Calculated properties

Within MACE-MPA-0 (machine-learned potential), chalcopyrite magnesium silicon nitride is found to have a cell volume V of 173.1 Å³ and a number of atoms in the cell of 16.